Calculated properties

Task: estimate the DFT-r2SCAN result for Ba3Ru2TaO9 (space group P63/mmc).
Answer: magnetization 0.057 T and spin polarization ratio at the Fermi level -88 %

Q: What does DFT-r2SCAN give for the Zr-Mn-Ag compound Zr$_{2}$MnAg (space group P4/mmm)?
A: The magnetization is 0.31 T and the spin polarization ratio at the Fermi level is 23 %.

Q: What does r2SCAN+rVV10 give for C20H28N8Na2NiO6 (space group P-1)?
A: The magnetization is 0.037 T.

Task: estimate the r2SCAN+U result for the cesium lithium titanium fluoride Cs$_{2}$LiTiF$_{6}$ (space group C2/m).
Answer: magnetization 0.066 T

Task: estimate the DFT-r2SCAN result for the lithium strontium yttrium fluoride Li$_{2}$SrYF$_{8}$ (space group I-4).
Answer: magnetization 0.075 T and spin polarization ratio at the Fermi level -100 %

Task: estimate the r2SCAN+U result for Ni3 O24 P6 Sb2 Ti1 (space group R3).
Answer: magnetization 0.052 T

Task: estimate the r2SCAN+rVV10 result for the strontium phosphide Sr$_{11}$P$_{10}$ (space group I4/mmm).
Answer: magnetization 0.005 T and spin polarization ratio at the Fermi level 73 %

Q: What does DFT-r2SCAN give for the cobalt iron rhodium sulfide CoFeRhS$_{4}$ (space group P4$_{1}$22)?
A: The magnetization is 0.20 T and the spin polarization ratio at the Fermi level is 6 %.

Task: estimate the DFT-r2SCAN result for the V-Ru-Rh compound V$_{5}$Ru$_{4}$Rh (space group P4/mmm).
Answer: magnetization 0.44 T and spin polarization ratio at the Fermi level 73 %

Task: estimate the DFT-r2SCAN result for the Fe-Co-Ga compound Fe$_{3}$Co$_{2}$Ga$_{3}$ (space group R3m).
Answer: magnetization 1.19 T and spin polarization ratio at the Fermi level -41 %

Q: What does DFT-r2SCAN give for the Sc-Mo-Fe compound ScMo$_{3}$Fe$_{8}$ (space group P3m1)?
A: The magnetization is 1.37 T and the spin polarization ratio at the Fermi level is 24 %.

Q: What does r2SCAN+U give for the uranium neptunium oxide UNp$_{2}$O$_{6}$ (space group Immm)?
A: The magnetization is 0.77 T.

Task: estimate the r2SCAN+U+rVV10 result for the sodium molybdenum chloride Na$_{2}$MoCl$_{6}$ (space group R-3).
Answer: magnetization 0.11 T

Task: estimate the DFT-r2SCAN result for the nickel copper silicide Ni$_{9}$CuSi$_{2}$ (space group P4/mmm).
Answer: magnetization 0.27 T and spin polarization ratio at the Fermi level -63 %

Task: estimate the r2SCAN+U result for SrCeO2I (space group Cmcm).
Answer: magnetization 0.096 T

Q: What does r2SCAN+rVV10 give for CsHgPuS3 (space group Cmcm)?
A: The magnetization is 0.34 T.

Q: What does r2SCAN+rVV10 give for the lithium cerium telluride LiCe$_{5}$Te$_{8}$ (space group C2)?
A: The magnetization is 0.027 T.

Q: What does r2SCAN+U give for the actinium nickel technetium oxide AcNiTcO$_{6}$ (space group P312)?
A: The magnetization is 0.19 T.

Q: What does DFT-r2SCAN give for the Fe-Ni-Rh-Ga compound FeNiRh$_{4}$Ga$_{2}$ (space group P4/mmm)?
A: The magnetization is 0.70 T and the spin polarization ratio at the Fermi level is -77 %.

Task: estimate the DFT-r2SCAN result for the lithium titanium fluoride Li$_{3}$TiF$_{8}$ (space group Cmcm).
Answer: magnetization 0.086 T

Q: What does DFT-r2SCAN give for the strontium niobium oxide SrNb$_{5}$O$_{13}$ (space group Pbcm)?
A: The magnetization is 0.046 T and the spin polarization ratio at the Fermi level is 63 %.

Task: estimate the r2SCAN+U result for Rb3Tl3CoF8 (space group R-3m).
Answer: magnetization 0.11 T

In experiments on Fe3Co (phase not stated), the saturation magnetisation is 2.504 T (298 K).
Task: estimate the DFT-r2SCAN result for Fe3Co (space group P4/nmm).
Answer: magnetization 2.50 T and spin polarization ratio at the Fermi level -41 %

Task: estimate the r2SCAN+U result for Cs2NiPu3O12 (space group P-1).
Answer: magnetization 0.23 T